{"formula": "NbIr on a β-Ga2O3 (100) substrate", "xc": "r2SCAN with HSE06 band edges", "remark": "this method failed its lab check", "φBn [eV]": 0.24, "φBp [eV]": 3.95}
{"formula": "LaAuIn6", "sg": "P4/mmm", "xc": "r2SCAN meta-GGA", "incompressibility [GPa]": 61}